Calculated properties

ZnGa2Al4 in P21/m
functional: r2SCAN
interband ε2 (3 eV): 6.1
interband ε2 (5 eV): 1.4

BaSrBi in F-43m
functional: r2SCAN+rVV10
interband ε2 (3 eV): 11
interband ε2 (5 eV): 5.7

Ba3Rh4Ge16 in I4/mmm
functional: r2SCAN
interband ε2 (0.5 eV): 74
interband ε2 (0.75 eV): 47
interband ε2 (1 eV): 33
interband ε2 (1.25 eV): 23
interband ε2 (1.5 eV): 19
interband ε2 (2 eV): 22

SrAu2Zn3 in P6/mmm
functional: r2SCAN
interband ε2 (3 eV): 5.5
interband ε2 (5 eV): 5.7

CaCu5P2 in Immm
functional: r2SCAN
interband ε2 (3 eV): 10
interband ε2 (5 eV): 7.1

Rh5IrS8 in F-43m
functional: r2SCAN
interband ε2 (0.5 eV): 47
interband ε2 (0.75 eV): 22
interband ε2 (1 eV): 7.3
interband ε2 (1.25 eV): 4.6
interband ε2 (1.5 eV): 6.2
interband ε2 (2 eV): 19

Ru5Ir3 in Cmmm
functional: r2SCAN
interband ε2 (3 eV): 23
interband ε2 (5 eV): 5.1

TiMoAs in P-62m
functional: r2SCAN
interband ε2 (3 eV): 24
interband ε2 (5 eV): 8.4